Calculated properties

formula, symmetry, functional, remark, result
YAlSi, "Cmcm, No. 63", PET-MAD-S 1.6 (machine-learned potential), -, unit cell volume (Z = 4) 235.4 Å³
SnB2Se4, I422, PET-OMat-S (machine-learned potential), -, unit cell volume 309.9 Å³; number of atoms in the cell 14; volume per atom 22.14 Å³
In₃GaScAlP₆, "C2, No. 5", MS0, -, unit cell volume (24 atoms) 579.0 Å³
Pb3SeS2, I4/mmm, r2SCAN meta-GGA, -, unit cell volume 331.4 Å³; number of formula units Z 2
Ag₂HgS₂, "C2/m, No. 12", r2SCAN+rVV10, -, unit cell volume (Z = 2) 227.0 Å³; volume per atom 22.70 Å³
TiFe4Au, F-43m, r2SCAN meta-GGA, doubtful, unit cell volume 322.2 Å³; number of formula units Z 4; volume per atom 13.43 Å³
NaIr₂As₂, "I4/mmm, No. 139", r2SCAN+rVV10, -, unit cell volume 194.0 Å³; number of atoms in the cell 10
CuSbTe₃, "Cmc2₁, No. 36", DFT-LDA, -, unit cell volume 600.0 Å³; number of atoms in the cell 20